Simulation summary

According to r2SCAN+U+rVV10, FeGeF7 (Imma) has a volume of the conventional unit cell (36 atoms) of 468.0 Å³. According to r²SCAN, AgTeS (Pmn21) has a volume of the conventional unit cell (Z = 2) of 147.2 Å³ and a volume per atom of 24.53 Å³. At the r²SCAN level, LaHfSbO6 (P312) shows a volume of the conventional unit cell of 129.9 Å³ and a number of atoms in the cell of 9. At the r2SCAN+rVV10 level, Ag4CuI4Br (I4) shows a volume of the conventional unit cell (Z = 2) of 524.8 Å³.